Q: What does G₀W₀@r2SCAN, before the exciton give for hexagonal RbPbCO3F (space group P-6m2)?
A: The computed band gap by G0W0, before the exciton is 5.70 eV.

Q: What does an optimally tuned hybrid (PBE-based) give for tetragonal AuKTe2 (space group P4/mbm)?
A: The tuned share of exact exchange at short range is 24.6 % and the spread of the Wannier function that it's tuned on is 3.54 Å².

Q: What does PET-MAD-S 1.6+D3(BJ) (machine-learned potential) give for a sheet of orthorhombic ScHO2 (space group Cmc2_1) (1L)?
A: The cleavage energy is 0.91 J/m2.

Q: What does PW91+U give for the (010) orthorhombic ZnMnCdTe3 surface (space group Imm2) (4.4 Å thick) (remark: doubtful: it includes the strain energy of another functional's geometry)?
A: The surface energy is 0.20 J/m2.

Q: What does r²SCAN give for monoclinic AlMo2Si3 (space group C2)?
A: The density is 6.10 g/cm³, the energy above competing phases is 41 meV/atom, the cohesive energy is 5.21 eV/atom and the states at Fermi level is 0.52 per eV per atom.

Q: What does PBE+D4 give for trigonal ZnCdSSe (space group P3m1)?
A: The volume is 24.2 Å³/atom.

Q: What does DD-r2SCANH with spin-orbit coupling give for monoclinic In2BaO4 (space group P2_1/m)?
A: The excess of the least direct gap over the band gap by DD-r2SCANH is 0.03 eV.

Task: estimate the PBE result for gray tin (Sn) (biaxial ε_∥ = +0.5%, (001) plane).
Answer: density of states within about 0.2 eV of the Fermi level 0.062 states/eV per atom, energy relative to the unstrained cell 0.326 meV/atom and mean in-plane stress, positive in tension 0.257 GPa